1. LuAcS3 (space group Cmcm): r²SCAN cell volume V 496.0 Å³, number of atoms in the cell 20, volume per atom 24.80 Å³
2. zinc blende mercury(II) telluride: SOGGA11 cell volume V 310.7 Å³, number of atoms in the cell 8
3. copper indium selenide (CuInSe2) (space group R3m): GGA-PBE cell volume V (hexagonal axes) 305.2 Å³, number of atoms in the cell 12, volume per atom 25.44 Å³
4. magnesium metasilicate (MgSiO3) (space group C2/m): rigid-ion Morse (force field) cell volume V 189.9 Å³, number of atoms in the cell 20
5. Ba2O6TiZr (space group Fm-3m): GGA-PBEsol cell volume V 543.9 Å³, number of formula units Z 4
6. InSn (space group C222): AM05 cell volume V (Z = 8) 432.5 Å³, volume per atom 27.03 Å³
7. CrHfN3W (space group P3m1): GGA-PBEsol cell volume V 59.40 Å³, number of atoms in the cell 6
8. Nb2V3Zn (space group Amm2): GGA-PBEsol cell volume V (Z = 2) 175.7 Å³
9. NiPdSi2 (space group Pmn21): GGA-PBEsol cell volume V (8 atoms) 106.0 Å³, volume per atom 13.25 Å³
10. KBa7Ni9Ru3Zn4GeAs15 (space group Pmm2): r²SCAN cell volume V (40 atoms) 846.8 Å³, volume per atom 21.17 Å³
11. Ba7CaHf8O24 (space group Pm-3m): GGA-PBE cell volume V 591.9 Å³, number of formula units Z 1
12. BaBi4S12Sr (space group C2/m): r²SCAN cell volume V (36 atoms) 1050 Å³, volume per atom 29.16 Å³
13. TmLuO2(O2) (space group P2/m): r²SCAN+rVV10 cell volume V (Z = 2) 145.1 Å³
14. BiRh3O6 (space group Cmmm): r²SCAN cell volume V (Z = 2) 235.4 Å³, volume per atom 11.77 Å³
15. GeSi18Sn (space group Cm): GGA-PBEsol cell volume V 832.0 Å³, number of formula units Z 2
16. Nb4O13Tl4 (space group F-43m): r²SCAN cell volume V (84 atoms) 1201 Å³, volume per atom 14.30 Å³